DFT results

Calculations on orthorhombic Eu₂SnCl₆ (No. 71) with r2SCAN+rVV10, calibrated yield an isomer shift of ¹¹⁹Sn of 4.38 mm/s.